Simulation summary

| crystal | space group | theory | result |
|---|---|---|---|
| Tl6SeI4 | P4/mnc | DFT-LDA | volume of the unit cell (22 atoms) 734.6 Å³ |
| BaPb2 | #164 | r2SCAN meta-GGA | cell volume (Z = 1) 114.0 Å³ |
| TiCr3Al2C2 | #156 | DFT (PBE) | unit-cell volume 94.21 Å³; number of formula units Z 1; volume per atom 11.78 Å³ |
| MnFeAs | P4/nmm | DFT (PBEsol) | cell volume 77.14 Å³; number of atoms in the cell 6 |